DFT results

formula  space group  system  functional  remark  result
Ag$_{9}$BS$_{6}$  P1  n-type carriers  HSE06 + spin-orbit coupling  -  Seebeck coefficient at 900 K (doping 1e+18 per cm³) -428 μV/K; Seebeck coefficient at 900 K (doping 1e+19 per cm³) -238 μV/K; Seebeck coefficient at 900 K (doping 1e+20 per cm³) -88 μV/K
La$_{2}$SiO$_{4}$(CN$_{2}$)  P$\bar{1}$  p-type transport  HSE06 + spin-orbit coupling  -  Seebeck coefficient at 900 K (doping 1e+18 per cm³) 741 μV/K; Seebeck coefficient at 900 K (doping 1e+19 per cm³) 543 μV/K; Seebeck coefficient at 900 K (doping 1e+20 per cm³) 345 μV/K; Seebeck coefficient at 900 K (doping 1e+21 per cm³) 155 μV/K
C$_{12}$H$_{6}$N$_{4}$O$_{2}$Zn  Pc  p-type transport  HSE06 + spin-orbit coupling  -  Seebeck coefficient at 900 K (doping 1e+18 per cm³) 692 μV/K; Seebeck coefficient at 900 K (doping 1e+19 per cm³) 493 μV/K; Seebeck coefficient at 900 K (doping 1e+20 per cm³) 295 μV/K; Seebeck coefficient at 900 K (doping 1e+21 per cm³) 105 μV/K
CuPt-ordered GaAs$_{0.5}$P$_{0.5}$  R3m  p-type transport  r²SCAN + spin-orbit coupling  -  Seebeck coefficient at 900 K (doping 1e+18 per cm³) 628 μV/K; Seebeck coefficient at 900 K (doping 1e+19 per cm³) 431 μV/K; Seebeck coefficient at 900 K (doping 1e+20 per cm³) 248 μV/K; Seebeck coefficient at 900 K (doping 1e+21 per cm³) 107 μV/K
Rb2CuTaS4  Fddd  holes  HSE06 + spin-orbit coupling  -  Seebeck coefficient at 900 K (doping 1e+18 per cm³) 810 μV/K; Seebeck coefficient at 900 K (doping 1e+19 per cm³) 611 μV/K; Seebeck coefficient at 900 K (doping 1e+20 per cm³) 413 μV/K; Seebeck coefficient at 900 K (doping 1e+21 per cm³) 215 μV/K
BaSbO$_{2}$Cl  Cmcm  p-type transport  r²SCAN + spin-orbit coupling  -  Seebeck coefficient at 900 K (doping 1e+18 per cm³) 770 μV/K; Seebeck coefficient at 900 K (doping 1e+19 per cm³) 572 μV/K; Seebeck coefficient at 900 K (doping 1e+20 per cm³) 373 μV/K; Seebeck coefficient at 900 K (doping 1e+21 per cm³) 176 μV/K
NaInW$_{2}$O$_{8}$  P2/c  p-type transport  HSE06 + spin-orbit coupling  -  Seebeck coefficient at 900 K (doping 1e+18 per cm³) 824 μV/K; Seebeck coefficient at 900 K (doping 1e+19 per cm³) 626 μV/K; Seebeck coefficient at 900 K (doping 1e+20 per cm³) 428 μV/K; Seebeck coefficient at 900 K (doping 1e+21 per cm³) 233 μV/K
SrZrSiO$_{5}$  C2/c  p-type transport  r²SCAN + spin-orbit coupling  -  Seebeck coefficient at 900 K (doping 1e+18 per cm³) 808 μV/K; Seebeck coefficient at 900 K (doping 1e+19 per cm³) 609 μV/K; Seebeck coefficient at 900 K (doping 1e+20 per cm³) 411 μV/K; Seebeck coefficient at 900 K (doping 1e+21 per cm³) 213 μV/K
rhombohedral DyOF  -  n-type carriers  r²SCAN + spin-orbit coupling  -  Seebeck coefficient at 900 K (doping 1e+18 per cm³) -754 μV/K; Seebeck coefficient at 900 K (doping 1e+19 per cm³) -556 μV/K; Seebeck coefficient at 900 K (doping 1e+20 per cm³) -358 μV/K; Seebeck coefficient at 900 K (doping 1e+21 per cm³) -161 μV/K
Ba$_{4}$SnF$_{10}$  I4/m  p-type transport  r²SCAN + spin-orbit coupling  The holes are so heavy that they may hop rather than move in bands, which the calculation assumes  Seebeck coefficient at 900 K (doping 1e+18 per cm³) 771 μV/K; Seebeck coefficient at 900 K (doping 1e+19 per cm³) 572 μV/K; Seebeck coefficient at 900 K (doping 1e+20 per cm³) 373 μV/K; Seebeck coefficient at 900 K (doping 1e+21 per cm³) 164 μV/K
Ba$_{3}$Mg$_{2}$Cu$_{2}$Sb$_{4}$  P$\bar{3}$m1  p-type transport  r²SCAN + spin-orbit coupling  The undoped crystal's own electrons and holes change the coefficient by 10 μV/K or more up to 10¹⁹ per cm³ at 600 K and up to 10¹⁹ at 900 K, and the second set's often at heavier doping and lower temperature too. Those values hang on the gap, and on giving electrons and holes the same relaxation time. r2SCAN usually makes a gap too narrow. HSE06 gives these bands a gap of 0.56 eV  Seebeck coefficient at 900 K (doping 1e+18 per cm³) 60 μV/K; Seebeck coefficient at 900 K (doping 1e+19 per cm³) 114 μV/K; Seebeck coefficient at 900 K (doping 1e+20 per cm³) 133 μV/K
SiTe  Cmc2$_{1}$  p-type transport  HSE06 + spin-orbit coupling  -  Seebeck coefficient at 900 K (doping 1e+18 per cm³) 338 μV/K; Seebeck coefficient at 900 K (doping 1e+19 per cm³) 525 μV/K; Seebeck coefficient at 900 K (doping 1e+20 per cm³) 336 μV/K; Seebeck coefficient at 900 K (doping 1e+21 per cm³) 150 μV/K
Y$_{3}$AsO$_{7}$  Cmcm  n-type carriers  r²SCAN + spin-orbit coupling  -  Seebeck coefficient at 900 K (doping 1e+18 per cm³) -602 μV/K; Seebeck coefficient at 900 K (doping 1e+19 per cm³) -404 μV/K; Seebeck coefficient at 900 K (doping 1e+20 per cm³) -215 μV/K; Seebeck coefficient at 900 K (doping 1e+21 per cm³) -73 μV/K
SrCa$_{5}$S$_{6}$  C2/m  n-type carriers  HSE06 + spin-orbit coupling  -  Seebeck coefficient at 900 K (doping 1e+18 per cm³) -637 μV/K; Seebeck coefficient at 900 K (doping 1e+19 per cm³) -440 μV/K; Seebeck coefficient at 900 K (doping 1e+20 per cm³) -246 μV/K; Seebeck coefficient at 900 K (doping 1e+21 per cm³) -81 μV/K
Na2Mg(CO3)2  R-3  holes  r²SCAN + spin-orbit coupling  The holes are so heavy that they may hop rather than move in bands, which the calculation assumes  Seebeck coefficient at 900 K (doping 1e+18 per cm³) 883 μV/K; Seebeck coefficient at 900 K (doping 1e+19 per cm³) 685 μV/K; Seebeck coefficient at 900 K (doping 1e+20 per cm³) 486 μV/K; Seebeck coefficient at 900 K (doping 1e+21 per cm³) 287 μV/K
SrSnS2  Cm  holes  r²SCAN + spin-orbit coupling  The undoped crystal's own electrons and holes change the coefficient by 10 μV/K or more up to 10¹⁸ per cm³ at 900 K, and the second set's often at heavier doping and lower temperature too. Those values hang on the gap, and on giving electrons and holes the same relaxation time. r2SCAN usually makes a gap too narrow. HSE06 gives these bands a gap of 0.82 eV  Seebeck coefficient at 900 K (doping 1e+18 per cm³) 283 μV/K; Seebeck coefficient at 900 K (doping 1e+19 per cm³) 322 μV/K; Seebeck coefficient at 900 K (doping 1e+20 per cm³) 167 μV/K; Seebeck coefficient at 900 K (doping 1e+21 per cm³) 87 μV/K